Calculated properties

1. Ca4SbPO [I4mm]: diffusion Monte Carlo on cohesion (with LDA's fixed nodes, against r2SCAN+rVV10) diffusion Monte Carlo correction to the cohesive energy -0.37 eV per atom
2. Cs4BSe2I3 [C2/m]: diffusion Monte Carlo on cohesion (with LDA's fixed nodes, against r2SCAN) diffusion Monte Carlo correction to the cohesive energy 0.09 eV per atom
3. AlAsO4 [I41md]: diffusion Monte Carlo on cohesion (with LDA's fixed nodes, against r2SCAN) diffusion Monte Carlo correction to the cohesive energy 0.00 eV per atom
4. cubic Cs$_2$ZrI$_6$: diffusion Monte Carlo on cohesion (with LDA's fixed nodes, against r2SCAN+rVV10) diffusion Monte Carlo correction to the cohesive energy -0.02 eV per atom